Simulation summary

DFT-r2SCAN predicts that monoclinic CoNi₄Si₁₀ (No. 12) (-3% strain applied along the [001] axis) has a longest distance from Ni to its first shell of neighbours of 2.339 Å and a mean transverse strain of 0.698 %.
r²SCAN+rVV10 predicts that M'-GdTaO₄(001) covered by orthorhombic NiSi(001) has a shortest distance across of 1.68 Å and an interface dipole of 0.199 eV.
DFT-r2SCAN gives tetragonal BaZrSe₃ (No. 140) an elastic constant C11 of 95.01 GPa, an elastic constant C12 of 38.70 GPa, an elastic constant C13 of 45.36 GPa and an elastic constant C33 of 127.4 GPa.
r²SCAN+rVV10 predicts that orthorhombic TiSbS₃ (No. 62) has a magnetic moment of 0.20 μB per atom.
DFT-r2SCAN predicts that tetragonal Mg₃HfPd₄ (No. 139) has an interband ε2 (3 eV) of 10 and an interband ε2 (5 eV) of 5.3.
DFT-r2SCAN predicts that orthorhombic Y₃Ag₄Ge₄ (No. 71) has an elastic constant (C11) of 165 GPa, an elastic constant (C12) of 68.3 GPa, an elastic constant (C13) of 53.0 GPa, an elastic constant (C22) of 147 GPa, an elastic constant (C23) of 61.1 GPa and an elastic constant (C33) of 173 GPa.
DFT-HSE06 gives fluorine incorporated on the sulfur sublattice in zinc-blende MgS a transition level above valence band (+1/0) of 3.62 eV, a transition level below conduction band (+1/0) of 0.91 eV, a transition level above valence band (0/-1) of 3.73 eV and a transition level below conduction band (0/-1) of 0.80 eV.
r²SCAN with HSE06 band edges gives a nitrogen vacancy defect in monoclinic YAl₇N₈ (No. 8) (Wyckoff position 2a (0.7, 0, 0.01)) (remark: further charges may be stable) a zero phonon line (electron capture at charge +2) of 3.03 eV, a relaxation energy (electron capture at charge +2) of 0.96 eV, a mean phonon energy (electron capture at charge +2) of 57 meV, a lower bound on the Huang Rhys factor (electron capture at charge +2) of 16.8, a classical barrier to nonradiative capture (electron capture at charge +2) of 1.12 eV and an emission peak if radiative (electron capture at charge +2) of 2.08 eV.
PET-MAD-S 1.6 (machine-learned potential) predicts that cubic Rb₂NaMgF₆ (No. 225) has a shear modulus (Hill average) of 17.82 GPa, a Young's modulus (Hill average) of 46.81 GPa, an elastic constant C11 of 72.78 GPa, an elastic constant C12 of 26.41 GPa, an elastic constant C44 of 14.93 GPa and a Poisson's ratio (Hill average) of 0.314.
r²SCAN+U gives Co3TiO8 (P63mc) an energy above hull of 176 meV/atom and a density of 4.91 g/cm³.
DFT-HSE06 gives triclinic ZnCoO(PO₄) (No. 2) a sizes of the largest moments within atomic spheres (Co) of 2.98 μB and a sizes of the largest moments within atomic spheres (O) of 0.19 μB.
r²SCAN shifted to the HSE06 gap with spin–orbit coupling gives tetragonal K₂PbCl₂F₂ (No. 139) an onset of direct absorption at 1 per μm of 3.45 eV, a calculated onset above band gap of 0.00 eV, an onset of direct absorption at 10 per μm of 4.71 eV, a direct absorption at 589 nm of 0.00 per μm and an efficiency of an ideal solar cell 0.5 μm thick by direct absorption of 1.5 %.
DFT-r2SCAN predicts that glassy Ni₀.₅W₀.₂₄Ir₀.₁₄B₀.₁₂ (remark: a learned potential made the glass; this method failed its lab check) has a total thermal conductivity at 300 K of 5.59 W/(m K), an electronic thermal conductivity at 300 K of 5.01 W/(m K) and a vibrational thermal conductivity at 300 K of 0.57 W/(m K).
DFT-r2SCAN gives cubic Sr₂LaPtO₆ (No. 225) an absorption of a small sphere in water (400 to 700 nm) of 2.3 μm²/μm³ and an absorption of a small sphere in water (700 to 1350 nm) of 2.1 μm²/μm³.
r²SCAN+rVV10 predicts that Ag(111) on a KCl(110) substrate has a spacing of 2.90 Å.
DFT-r2SCAN gives monoclinic LaY₃Ru (No. 8) a nearest neighbours (La–Ru) of 2.77 Å, a nearest neighbours (Y–Ru) of 2.79 Å and a nearest neighbours (La–Y) of 3.49 Å.
DFT-r2SCAN predicts that hexagonal Zr₃NiRhAuAl₃ (No. 174) has a states at the Fermi level of 0.26 per eV per atom.
DFT-r2SCAN gives orthorhombic YNbRh₂Sb₂ (No. 31) an electron mass (along c) of 0.55 m_e, an electron mass (along a) of 0.90 m_e and an electron mass (along b) of 2.0 m_e.
DFT-r2SCAN predicts that HgZnS2 (Pna21) (remark: signs depend on the cell's orientation) has an ions' part of the Pockels coefficient (r33) of 4.09 pm/V, an ions' part of the Pockels coefficient (r23) of -2.97 pm/V, an ions' part of the Pockels coefficient (r51) of -2.05 pm/V, an ions' part of the Pockels coefficient (r42) of -1.48 pm/V and an ions' part of the Pockels coefficient (r13) of -1.39 pm/V.
r²SCAN shifted to the HSE06 gap with spin–orbit coupling predicts that tetragonal CsPb₂Br₅ has a refractive index at long wavelengths of 2.20, an electronic permittivity of 4.85, a refractive index at 589 nm of 2.33, a birefringence at long wavelengths of 0.090, a birefringence at 589 nm of 0.114 and a Abbe number of 12.
r²SCAN+rVV10 with HSE06 band edges predicts that a ZrNBr/ZrSe₃ heterobilayer has an electron barrier from the lower sheet into the upper of 0.145 eV.
DFT-r2SCAN predicts that tetragonal MgPd₅Ag₄ (No. 123) has an interband ε2 (0.5 eV) of 8.9, an interband ε2 (0.75 eV) of 16, an interband ε2 (1 eV) of 24, an interband ε2 (1.25 eV) of 25, an interband ε2 (1.5 eV) of 23 and an interband ε2 (2 eV) of 16.
DFT-r2SCAN predicts that tetragonal ScCu₂Sn₂ (No. 139) has an electrons per atom (filled shells, Sn 5p) of 3.3 and a band centre from the Fermi level (filled shells, Sn 5p) of -3.43 eV.
DFT-r2SCAN predicts that triclinic ZnInGaSe₂S₂ (No. 1) has a hole mass (at 18° from c) of 0.38 m_e, a hole mass (at 18° from a) of 1.7 m_e and a hole mass (at 20° from the normal to the ac plane) of 5.9 m_e.